At the DFT (r2SCAN) level, Tm₄CeN₅ (#87) shows a magnetic moment at the cerium sites with the 4f moments of thulium omitted of 0.33 Bohr magnetons.